| Compound | Symmetry | Case | Functional | Result |
|---|---|---|---|---|
| (10-10) C3 Hf1 Ta2 surface | No. 164 | 8.3 Å film | revPBE | density of states within about 0.2 eV of the Fermi level 0.342 states/eV per atom |
| As1 Nb1 Si1 | No. 129 | -2.4% biaxial strain in the (001) plane | LDA | density of states within about 0.2 eV of the Fermi level 0.186 states/eV per atom |
| Si2 Ta1 Ti1 | No. 123 | on the lattice of TiTaAl2 | PBEsol | density of states within about 0.2 eV of the Fermi level 0.657 states/eV per atom; Drude plasma energy (mean over directions) 5.920 eV; Drude plasma energy (in the basal plane) 5.915 eV; Drude plasma energy (along c) 5.931 eV; resistivity times mean free path, ρλ (mean over directions) 8.802 10⁻¹⁶ Ω m²; resistivity times mean free path, ρλ (in the basal plane) 8.735 10⁻¹⁶ Ω m² |
| Al1 Ru1 | No. 187 | on the lattice of RuCu | r2SCAN | density of states within about 0.2 eV of the Fermi level 0.715 states/eV per atom; mean Fermi velocity 5.678 10⁵ m/s; Drude plasma energy (mean over directions) 8.398 eV; Drude plasma energy (in the basal plane) 6.354 eV; Drude plasma energy (along c) 11.44 eV; resistivity times mean free path, ρλ (mean over directions) 5.804 10⁻¹⁶ Ω m² |